DFT results

MACE-MPA-0 (machine-learned potential) gives In3Ga2N2As3 in Cm a cell volume of 420.7 Å³ and a number of formula units Z of 2.